{"compound": "Si1 Te1", "space_group": "Cmc21", "method": "rev-vdW-DF2", "volume of the unit cell [Å³]": 225.8, "number of formula units Z": 4}
{"compound": "Al1 Pt1", "space_group": "P63/mmc", "method": "DFT-LDA", "unit cell volume [Å³]": 64.73, "number of atoms in the cell": 4, "volume per atom [Å³]": 16.18}
{"compound": "K2 Pd1 Te2", "space_group": "Immm", "method": "r2SCAN+rVV10", "volume of the unit cell [Å³]": 319.1, "number of formula units Z": 2}
{"compound": "Ca2 Fe2 K1 La2 O12 Sb1 Ti1", "space_group": "P-1", "method": "r²SCAN", "unit cell volume (Z = 2) [Å³]": 575.0, "volume per atom [Å³]": 13.69}
{"compound": "B1 Cl1 O3 Sn2", "space_group": "P321", "method": "GGA-PBE", "volume of the unit cell [Å³]": 133.6, "number of formula units Z": 1}
{"compound": "Cu2 Pt3", "space_group": "R-3m", "method": "r²SCAN", "unit cell volume (hexagonal axes) [Å³]": 209.4, "number of formula units Z": 3}
{"compound": "ordered BeZnTe1.5S0.5", "space_group": "Pm", "method": "r2SCAN+SOC", "cell volume [Å³]": 184.9, "number of atoms in the cell": 8}
{"compound": "Ga5 Ti2", "space_group": "P4/mbm", "method": "PET-OMat-S (machine-learned potential)", "cell volume V (14 atoms) [Å³]": 236.1}
{"compound": "As1 Ir4 La2 P3", "space_group": "P-4m2", "method": "r²SCAN", "unit cell volume [Å³]": 173.9, "number of formula units Z": 1}
{"compound": "As3 Rh4 Sb1 Se4", "space_group": "R3", "method": "r²SCAN", "conventional cell volume (hexagonal axes, 36 atoms) [Å³]": 660.5}
{"compound": "F6 Mg1 Mn1", "space_group": "Fm-3m", "method": "GGA-PBE", "unit cell volume [Å³]": 448.6, "number of formula units Z": 4, "volume per atom [Å³]": 14.02}
{"compound": "Fe1 Ti1", "space_group": "Pm-3m", "method": "r²SCAN", "cell volume V [Å³]": 25.40, "number of atoms in the cell": 2, "volume per atom [Å³]": 12.70}
{"compound": "Au2 Hf1 O5", "space_group": "Pmn21", "method": "r²SCAN", "volume of the conventional unit cell (Z = 4) [Å³]": 405.1}
{"compound": "ordered In0.25Al0.75P0.25Sb0.75", "space_group": "R3m", "method": "r²SCAN", "volume of the unit cell (hexagonal axes) [Å³]": 683.2, "number of atoms in the cell": 24}
{"compound": "Lu2CCl2", "space_group": "R-3m", "method": "PET-MAD-S 1.6+D3(BJ) (machine-learned potential)", "unit cell volume (hexagonal axes) [Å³]": 300.4, "number of atoms in the cell": 15}
{"compound": "Fe6 Ni2 Pd1 Pt1", "space_group": "P4mm", "method": "GGA-PBEsol", "volume of the conventional unit cell [Å³]": 119.9, "number of formula units Z": 1}